Calculated properties

We ran r2SCAN meta-GGA on Rb2Cu(SO4)2·6H2O in P21/c, #14 and found that its stiffness coefficient c44 is 9.8 GPa, its stiffness coefficient c55 is 16.5 GPa, its stiffness coefficient c66 is 6.9 GPa, its stiffness coefficient c15 is -7.2 GPa, its stiffness coefficient c25 is 1.2 GPa and its stiffness coefficient c35 is -3.3 GPa.